Computed values

crystal  space group  functional  remark  result
rhombohedral SbF3  R3m  r²SCAN+rVV10  -  unit cell volume (hexagonal axes, 12 atoms) 189.8 Å³; volume per atom 15.82 Å³
monoclinic NiZr2Ge2  C2/m  r2SCAN  -  unit cell volume 337.0 Å³; number of atoms in the cell 20
AgZnInS3  P1  PET-OMAD-S (machine-learned potential)  -  unit cell volume 133.3 Å³; number of atoms in the cell 6
monoclinic Cr2Na2SbS6  C2/m  r2SCAN  -  unit cell volume 453.2 Å³; number of atoms in the cell 22
tetragonal PdRhTiGe  I-4m2  r2SCAN  -  unit cell volume 115.7 Å³; number of atoms in the cell 8
tetragonal Mn2BaSb2  I4/mmm  r2SCAN  not the ground state; doubtful: it relaxed to a cell whose proportions differ from the given one's by over 8%  unit cell volume 287.4 Å³; number of formula units Z 2; volume per atom 28.74 Å³
hexagonal Ga2Au2HfLa  P-6m2  MACE-MPA-0 (machine-learned potential)  -  unit cell volume (Z = 1) 126.5 Å³
TiNi8  I4/mmm  r2SCAN  -  unit cell volume (Z = 2) 196.4 Å³
cubic Ru6Nb2B  Fm-3m  SevenNet-0 (machine-learned potential)  -  unit cell volume (36 atoms) 507.0 Å³; volume per atom 14.08 Å³
trigonal Sn2BaTe3  P-3m1  r2SCAN  -  unit cell volume (Z = 1) 217.8 Å³
rhombohedral CuPt3Ca2  R-3m  PET-OMAD-S (machine-learned potential)  -  unit cell volume (hexagonal axes, 18 atoms) 317.9 Å³
tetragonal LiNaTe  P4_2/mmc  r2SCAN  -  unit cell volume (Z = 2) 167.8 Å³; volume per atom 27.97 Å³
tetragonal ordered Ba0.5Sr0.5TiO3  I4mm  rigid-ion Morse (force field)  doubtful  unit cell volume (20 atoms) 249.2 Å³
rhombohedral Al2Au2Mg2Sr  R-3m  PBEsol  -  unit cell volume (hexagonal axes, Z = 3) 462.4 Å³; volume per atom 22.02 Å³
tetragonal B2NP  P-4m2  PBEsol  -  unit cell volume (Z = 1) 34.43 Å³
tetragonal ordered Ba2Ga3Al4Si0.5Ge0.5  I-42m  r²SCAN+D3(BJ)  -  unit cell volume 888.3 Å³; number of atoms in the cell 40
ZrTi2Ge  Cmcm  r2SCAN  -  unit cell volume (Z = 4) 288.8 Å³
Zr4Ti7MnV4  I4mm  MACE-MPA-0 (machine-learned potential)  -  unit cell volume (Z = 2) 550.7 Å³
Nb4Ru5Ag  C2/m  HSE06  -  unit cell volume (20 atoms) 311.2 Å³
tetragonal MgGeP2  I-42d  r2SCAN  -  unit cell volume (Z = 4) 351.8 Å³
BaAg2SiSe4  I222  LDA  -  unit cell volume 390.4 Å³; number of formula units Z 2
wurtzite ZnO  P63mc  B3LYP  -  unit cell volume (4 atoms) 49.04 Å³
orthorhombic CuRu4  Immm  PBEsol  -  unit cell volume 130.5 Å³; number of formula units Z 2
tetragonal Al3Co2Mg  P4/mmm  r2SCAN  -  unit cell volume (6 atoms) 82.50 Å³